DFT results

AM05 gives Mn2Ta Laves phase a local spin moment on Ta of 0.00 μ_B and a local spin moment on Mn of 0.00 μ_B.